## C12H8CdN2O4S (space group P-421m)
r2SCAN+rVV10 results
Vzz at the Cd nucleus: 3.43 ×10²¹ V/m²
cadmium electric field gradient (EFG) asymmetry parameter: 0.80
Vzz at the O nucleus: 13.7 ×10²¹ V/m²
oxygen electric field gradient (EFG) asymmetry parameter: 0.16
unsigned quadrupole coupling constant (QCC) of O: 8.48 MHz
highest O NQR frequency: 2.53 MHz

## Mg2ZrSn (space group P4/mmm)
r²SCAN results
Vzz at the Mg nucleus: -1.67 ×10²¹ V/m²
magnesium electric field gradient (EFG) asymmetry parameter: 0.93
unsigned quadrupole coupling constant (QCC) of Mg: 8.03 MHz
highest Mg NQR frequency: 2.15 MHz
Vzz at the Zr nucleus: -2.40 ×10²¹ V/m²
zirconium electric field gradient (EFG) asymmetry parameter: 0.07

## C10H12N6O2 (space group P21/c)
r2SCAN+rVV10 results
Vzz at the O nucleus: -14.3 ×10²¹ V/m²
oxygen electric field gradient (EFG) asymmetry parameter: 0.84
unsigned quadrupole coupling constant (QCC) of O: 8.83 MHz
highest O NQR frequency: 2.40 MHz

## MnPuO4(OH)2 (space group Cm)
r2SCAN+U results
Vzz at the Mn nucleus: 4.85 ×10²¹ V/m²
manganese electric field gradient (EFG) asymmetry parameter: 0.08
unsigned quadrupole coupling constant (QCC) of Mn: 38.7 MHz
highest Mn NQR frequency: 11.6 MHz
Vzz at the H nucleus: 2.60 ×10²¹ V/m²
hydrogen electric field gradient (EFG) asymmetry parameter: 0.18

## MgCoB (space group P4/nmm)
r²SCAN results
Vzz at the Mg nucleus: -1.15 ×10²¹ V/m²
magnesium electric field gradient (EFG) asymmetry parameter: 0.00
unsigned quadrupole coupling constant (QCC) of Mg: 5.55 MHz
highest Mg NQR frequency: 1.67 MHz
Vzz at the Co nucleus: 2.26 ×10²¹ V/m²
cobalt electric field gradient (EFG) asymmetry parameter: 0.00

## TiIrCuZn (space group I-4m2)
r²SCAN results
Vzz at the Ti nucleus: -0.53 ×10²¹ V/m²
titanium electric field gradient (EFG) asymmetry parameter: 0.00
unsigned quadrupole coupling constant (QCC) of Ti: 3.18 MHz
highest Ti NQR frequency: 0.682 MHz
Vzz at the Cu nucleus: 0.42 ×10²¹ V/m²
copper electric field gradient (EFG) asymmetry parameter: 0.00

## SrAlPuO6 (space group P-31c)
r2SCAN+U results
Vzz at the Sr nucleus: -5.62 ×10²¹ V/m²
strontium electric field gradient (EFG) asymmetry parameter: 0.00
unsigned quadrupole coupling constant (QCC) of Sr: 41.5 MHz
highest Sr NQR frequency: 6.91 MHz
Vzz at the Al nucleus: -0.173 ×10²¹ V/m²
aluminum electric field gradient (EFG) asymmetry parameter: 0.00

## Rb7NaBe2O6 (space group P-1)
r²SCAN results
Vzz at the Na nucleus: -1.66 ×10²¹ V/m²
sodium electric field gradient (EFG) asymmetry parameter: 0.89
unsigned quadrupole coupling constant (QCC) of Na: 4.17 MHz
highest Na NQR frequency: 2.35 MHz

## Sc6Mg2CN (space group Fm-3m)
r²SCAN results
Vzz at the Sc nucleus: -7.63 ×10²¹ V/m²
scandium electric field gradient (EFG) asymmetry parameter: 0.00
unsigned quadrupole coupling constant (QCC) of Sc: 40.6 MHz
highest Sc NQR frequency: 8.69 MHz
Vzz at the Mg nucleus: 0.00 ×10²¹ V/m²
Vzz at the C nucleus: 0.00 ×10²¹ V/m²

## SrCaPd2Zn2 (space group P-3m1)
r²SCAN results
Vzz at the Sr nucleus: -4.22 ×10²¹ V/m²
strontium electric field gradient (EFG) asymmetry parameter: 0.00
unsigned quadrupole coupling constant (QCC) of Sr: 31.1 MHz
highest Sr NQR frequency: 5.19 MHz
Vzz at the Ca nucleus: -0.49 ×10²¹ V/m²
calcium electric field gradient (EFG) asymmetry parameter: 0.00

## LaCeCu2O2Te2 (space group P4mm)
r²SCAN results
Vzz at the La nucleus: 9.62 ×10²¹ V/m²
lanthanum electric field gradient (EFG) asymmetry parameter: 0.00
unsigned quadrupole coupling constant (QCC) of La: 47.9 MHz
highest La NQR frequency: 10.3 MHz
Vzz at the Cu nucleus: -0.57 ×10²¹ V/m²
copper electric field gradient (EFG) asymmetry parameter: 0.54

## Cs3MoF6 (space group Fm-3m)
r2SCAN+U results
Vzz at the Mo nucleus: 0.00 ×10²¹ V/m²
Vzz at the F nucleus: 5.71 ×10²¹ V/m²
fluorine electric field gradient (EFG) asymmetry parameter: 0.00

## Cu3AsO4 (space group I-42m)
r²SCAN results
Vzz at the As nucleus: -0.08 ×10²¹ V/m²
arsenic electric field gradient (EFG) asymmetry parameter: 0.00
unsigned quadrupole coupling constant (QCC) of As: 0.624 MHz
highest As NQR frequency: 0.312 MHz
Vzz at the O nucleus: 11.8 ×10²¹ V/m²
oxygen electric field gradient (EFG) asymmetry parameter: 0.03

## YPt4Zn2Al (space group R-3m)
r²SCAN results
Vzz at the Y nucleus: -3.59 ×10²¹ V/m²
yttrium electric field gradient (EFG) asymmetry parameter: 0.00
Vzz at the Zn nucleus: 5.61 ×10²¹ V/m²
zinc electric field gradient (EFG) asymmetry parameter: 0.00
unsigned quadrupole coupling constant (QCC) of Zn: 16.6 MHz
highest Zn NQR frequency: 4.97 MHz

## C30H22Fe2N4O4 (space group P-1)
r2SCAN+rVV10 results
Vzz at the Fe nucleus: 11.6 ×10²¹ V/m²
iron electric field gradient (EFG) asymmetry parameter: 0.08

## LiTl2Rh3F12 (space group R-3m)
r²SCAN results
Vzz at the Li nucleus: 0.02 ×10²¹ V/m²
lithium electric field gradient (EFG) asymmetry parameter: 0.00
unsigned quadrupole coupling constant (QCC) of Li: 0.020 MHz
highest Li NQR frequency: 0.010 MHz
Vzz at the Tl nucleus: 2.35 ×10²¹ V/m²
thallium electric field gradient (EFG) asymmetry parameter: 0.00

## YNiAl6 (space group P4/mmm)
r²SCAN results
Vzz at the Y nucleus: 5.51 ×10²¹ V/m²
yttrium electric field gradient (EFG) asymmetry parameter: 0.00
Vzz at the Ni nucleus: 0.90 ×10²¹ V/m²
nickel electric field gradient (EFG) asymmetry parameter: 0.00
unsigned quadrupole coupling constant (QCC) of Ni: 3.51 MHz
highest Ni NQR frequency: 1.75 MHz

## Na2Ni(CO3)(SO4) (space group P2_1/m)
r2SCAN+U results
Vzz at the Na nucleus: 1.07 ×10²¹ V/m²
sodium electric field gradient (EFG) asymmetry parameter: 0.72
unsigned quadrupole coupling constant (QCC) of Na: 2.70 MHz
highest Na NQR frequency: 1.46 MHz
Vzz at the Ni nucleus: 4.44 ×10²¹ V/m²
nickel electric field gradient (EFG) asymmetry parameter: 0.03

## BiPdTe (space group P2_13)
r2SCAN+rVV10 results
Vzz at the Bi nucleus: 54.2 ×10²¹ V/m²
bismuth electric field gradient (EFG) asymmetry parameter: 0.00
unsigned quadrupole coupling constant (QCC) of Bi: 553 MHz
highest Bi NQR frequency: 92.1 MHz
Vzz at the Pd nucleus: -0.74 ×10²¹ V/m²
palladium electric field gradient (EFG) asymmetry parameter: 0.00

## Y5NS4 (space group I4/mmm)
r²SCAN results
Vzz at the N nucleus: -3.66 ×10²¹ V/m²
nitrogen electric field gradient (EFG) asymmetry parameter: 0.00
unsigned quadrupole coupling constant (QCC) of N: 1.81 MHz
highest N NQR frequency: 1.36 MHz

## Mg14NiCu (space group Amm2)
r²SCAN results
Vzz at the Cu nucleus: -1.19 ×10²¹ V/m²
copper electric field gradient (EFG) asymmetry parameter: 0.73
unsigned quadrupole coupling constant (QCC) of Cu: 6.31 MHz
highest Cu NQR frequency: 3.42 MHz

## BiWO4 (space group Cmcm)
r2SCAN+U results
Vzz at the Bi nucleus: -36.6 ×10²¹ V/m²
bismuth electric field gradient (EFG) asymmetry parameter: 0.31
unsigned quadrupole coupling constant (QCC) of Bi: 373 MHz
highest Bi NQR frequency: 61.7 MHz

## RbAu4Ga4 (space group I4/m)
r²SCAN results
Vzz at the Rb nucleus: 4.12 ×10²¹ V/m²
rubidium electric field gradient (EFG) asymmetry parameter: 0.00
unsigned quadrupole coupling constant (QCC) of Rb: 13.3 MHz
highest Rb NQR frequency: 6.65 MHz
Vzz at the Ga nucleus: 4.64 ×10²¹ V/m²
gallium electric field gradient (EFG) asymmetry parameter: 0.55

## BaSrMnS3 (space group Pnma)
r2SCAN+rVV10 results
Vzz at the Ba nucleus: -5.37 ×10²¹ V/m²
barium electric field gradient (EFG) asymmetry parameter: 0.41
unsigned quadrupole coupling constant (QCC) of Ba: 30.7 MHz
highest Ba NQR frequency: 15.8 MHz
Vzz at the Sr nucleus: -3.02 ×10²¹ V/m²
strontium electric field gradient (EFG) asymmetry parameter: 0.86

## Ba7Pt(BO3)6 (space group R-3)
r²SCAN results
Vzz at the B nucleus: 2.55 ×10²¹ V/m²
boron electric field gradient (EFG) asymmetry parameter: 0.38
unsigned quadrupole coupling constant (QCC) of B: 2.50 MHz
highest B NQR frequency: 1.28 MHz

## Mg8Ir2In (space group Cm)
r²SCAN results
Vzz at the In nucleus: -10.3 ×10²¹ V/m²
indium electric field gradient (EFG) asymmetry parameter: 0.82
unsigned quadrupole coupling constant (QCC) of In: 192 MHz
highest In NQR frequency: 30.1 MHz

## CsAgInF6 (space group Imma)
r²SCAN results
Vzz at the In nucleus: 7.06 ×10²¹ V/m²
indium electric field gradient (EFG) asymmetry parameter: 0.14
unsigned quadrupole coupling constant (QCC) of In: 132 MHz
highest In NQR frequency: 21.9 MHz

## Ba3Ir(CN)3 (space group P6_3/m)
r²SCAN results
Vzz at the Ba nucleus: 10.2 ×10²¹ V/m²
barium electric field gradient (EFG) asymmetry parameter: 0.39
unsigned quadrupole coupling constant (QCC) of Ba: 58.1 MHz
highest Ba NQR frequency: 29.8 MHz
carbon electric field gradient (EFG) asymmetry parameter: 0.13

## Fe2CoRhP2 (space group Pmc2_1)
r²SCAN results
Vzz at the Co nucleus: 1.14 ×10²¹ V/m²
cobalt electric field gradient (EFG) asymmetry parameter: 0.74
unsigned quadrupole coupling constant (QCC) of Co: 11.6 MHz
highest Co NQR frequency: 2.33 MHz
Vzz at the Rh nucleus: -1.77 ×10²¹ V/m²
rhodium electric field gradient (EFG) asymmetry parameter: 0.50

## SrBiO3 (space group C2/m)
r²SCAN results
Vzz at the Sr nucleus: -5.86 ×10²¹ V/m²
strontium electric field gradient (EFG) asymmetry parameter: 0.62
unsigned quadrupole coupling constant (QCC) of Sr: 43.2 MHz
highest Sr NQR frequency: 6.97 MHz

## SrPd2InGa2 (space group P-3m1)
r²SCAN results
Vzz at the Sr nucleus: -1.63 ×10²¹ V/m²
strontium electric field gradient (EFG) asymmetry parameter: 0.00
unsigned quadrupole coupling constant (QCC) of Sr: 12.0 MHz
highest Sr NQR frequency: 2.00 MHz
Vzz at the Pd nucleus: 0.88 ×10²¹ V/m²
palladium electric field gradient (EFG) asymmetry parameter: 0.00

## Na2AgMgF6 (space group P2_1/c)
r²SCAN results
Vzz at the Na nucleus: 0.99 ×10²¹ V/m²
sodium electric field gradient (EFG) asymmetry parameter: 0.59
unsigned quadrupole coupling constant (QCC) of Na: 2.50 MHz
highest Na NQR frequency: 1.32 MHz
Vzz at the Ag nucleus: -19.2 ×10²¹ V/m²
silver electric field gradient (EFG) asymmetry parameter: 0.18